1. rhombohedral AcAgSeS (space group R-3m): r2SCAN+rVV10 mean Bader charge (Ag) 0.30 e, mean Bader charge (Ac) 2.04 e, mean Bader charge (Se) -1.01 e, mean Bader charge (S) -1.34 e
2. orthorhombic MgZn3Se3Te (space group Amm2): GGA-PBEsol lowest optical phonon at the zone centre (negative if imaginary) 47.53 cm⁻¹
3. orthorhombic Sc3GaS6 (space group Cmc2_1): r²SCAN gap slope with pressure -24.3 meV/GPa, computed gap slope with log volume 1.84 eV, computed least direct gap slope with log volume 1.84 eV, hydrostatic bulk modulus 75.5 GPa
4. orthorhombic TaNbNi (space group Ima2): DFT-LDA (remark: doubtful: it includes the strain energy of another functional's geometry) energy of formation -0.2 eV per atom
5. monoclinic SrZnF5 (space group C2/c): r²SCAN quadrupole coupling size (Zn) 23.1 MHz, highest NQR line (Zn) 6.60 MHz
6. P-6m2 NbN(10-11) on Pnma Sb2Se3(100): r2SCAN+rVV10 with HSE06 band edges (remark: this method failed a lab check: a barrier's change between two metals on one substrate) electron barrier 0.11 eV, hole barrier 1.23 eV
7. rhombohedral CdInPSe (space group R3m), Sn-on-In substitution (SnIn), Δμ at the growth limit of lowest defect ΔH_f: r2SCAN+rVV10 with HSE06 band edges formation energy with Fermi level at valence band top (charge +1) -0.83 eV, formation energy with Fermi level at valence band top (charge 0) 0.52 eV
8. orthorhombic CaAuGe2 (space group Cmcm): r²SCAN absorption of a small sphere in water (400 to 700 nm) 19 μm²/μm³, absorption of a small sphere in water (700 to 1350 nm) 6.2 μm²/μm³
9. rhombohedral Tl6PuO12 (space group R-3): HSE computed band gap 0.0 eV
10. L21 Fe2NbAl, electron transport: r2SCAN+SOC (remark: The undoped crystal's own electrons and holes change the coefficient by 10 μV/K or more up to 10¹⁹ per cm³ at 600 K and up to 10²⁰ at 900 K, and the second set's often at heavier doping and lower temperature too. Those values, of which some even have their sign reversed, hang on the gap, and on giving electrons and holes the same relaxation time) Seebeck coefficient at 900 K (doping 1e+18 per cm³) 88 μV/K, Seebeck coefficient at 900 K (doping 1e+19 per cm³) -51 μV/K, Seebeck coefficient at 900 K (doping 1e+20 per cm³) -402 μV/K, Seebeck coefficient at 900 K (doping 1e+21 per cm³) -256 μV/K
11. cubic Lu3SnC (space group Pm-3m): r²SCAN resistivity rise at 300 K 0.37 % per K, resistivity at 77 K 5.4 μΩ cm, resistivity of 8nm wire along best of three axes at 300 K 64 μΩ cm, current weighted mean free path at 300 K 7.2 nm, Drude lifetime at 300 K 14 fs, electronic thermal conductivity by Wiedemann Franz at 300 K 25 W/(m K)
12. Amm2 KNbO3(010) on P4mm BaTiO3(110), fit 2: r2SCAN+rVV10 with HSE06 band edges valence offset (film less substrate) -0.197 eV, conduction offset (film less substrate) -0.191 eV
13. rhombohedral GdBiSe3 (space group R3m): r2SCAN+rVV10 distance to the next valence band of its spin 0.41 eV
14. Fe5Co2 (space group C2/m): EAM (force field) (remark: without LO-TO splitting) top optical phonon 310 cm⁻¹
15. tetragonal Y2MgSi2 (space group P4/mbm): r²SCAN permittivity at 633 nm (ε1) 11, permittivity at 633 nm (ε2) 18
16. orthorhombic Mg2Au8Al (space group Immm): r²SCAN shear modulus 27.0 GPa, Young's modulus 75.2 GPa, Poisson ratio 0.39, density 14.2 g/cm³, hydrostatic bulk modulus 118 GPa, universal anisotropy index 0.72
17. cubic ZnRh5S8 (space group F-43m): HSE computed least direct gap 1.25 eV
18. YAgO2 (space group R-3m), (01-12) surface, against: InP: HSE06, as a correction to r2SCAN surface ionisation energy by HSE06 5.98 eV, surface electron affinity by HSE06 2.15 eV
19. orthorhombic Y2RuNiZn (space group Imm2), (001) biaxial strain, ε = -2%: PBEsol+DMFT largest lasting moment of a d shell in the paramagnet 0.063 μB, largest instantaneous moment of a d shell 1.439 μB, mass enhancement of the quasiparticles 1.113
20. tetragonal copper magnesium tin selenide (space group I-4): r²SCAN volume 24 Å³ per atom
21. tetragonal Pt5Ag4 (space group I4/mmm): EAM (force field) volume 15 Å³ per atom
22. C5H4N2O5Sr (space group P21/c): r2SCAN+rVV10 bulk over shear modulus 2.34, longitudinal sound speed 5.54 km/s, transverse sound speed 2.89 km/s, mean sound speed 3.24 km/s, Debye temperature 451 K, minimum lattice thermal conductivity 1.4 W/(m K)
23. Mg3SnSe4 (space group I-42m): r2SCAN+rVV10 mean Bader basin volume (Mg) 6.9 Å³, mean Bader basin volume (Sn) 30.1 Å³, mean Bader basin volume (Se) 44.5 Å³
24. triclinic C16H11BrO2 (space group P-1): r2SCAN+rVV10 electron density of states mass 4.4 m_e, effective density of conduction states at 300 K 2.3e+20 per cm³, distance to the next conduction band 0.11 eV, hole mass 4.5 m_e, hole density of states mass 4.7 m_e, effective density of valence states at 300 K 2.5e+20 per cm³